Simulation summary

Ba$_{2}$Ca$_{3}$Si$_{2}$N$_{6}$ in No. 12 by an estimate of Ce³⁺'s light (r2SCAN+U ΔSCF and a learned potential's force constants) -> estimated ΔE$_{Stokes}$(Ce³⁺) 0.28 eV, estimated FWHM of each of the two Ce³⁺ emission bands at 300 K 220 meV